Formula  Symmetry  Theory  Result
ZnV3O8  Iba2  PBEsol+DMFT at 600 K, paramagnetic  largest equal-time local moment along one axis in DMFT 1.61 Bohr magnetons; largest persistent on-site moment along one axis in the paramagnetic DMFT solution 0.98 Bohr magnetons; paramagnetic DFT+DMFT gap 0.91 eV
orthorhombic VWO4  Pbcn, no. 60  PBEsol+DMFT at 600 K, paramagnetic  largest equal-time local moment along one axis in DMFT 2.93 Bohr magnetons; largest persistent on-site moment along one axis in the paramagnetic DMFT solution 2.79 Bohr magnetons; DMFT bandgap Eg in the PM phase 1.0 eV
MnAl2O4 spinel  Fd-3m  PBEsol+DMFT at 600 K, paramagnetic  largest equal-time local moment along one axis in DMFT 4.85 Bohr magnetons; largest persistent on-site moment along one axis in the paramagnetic DMFT solution 4.83 Bohr magnetons; paramagnetic DFT+DMFT gap 5.02 eV